PdAuZnGa (F-43m) was studied in r²SCAN, where its reflectivity at 450 nm equals 44 %, its reflectivity at 550 nm equals 39 %, its reflectivity at 633 nm equals 76 % and its reflectivity at 650 nm equals 82 %.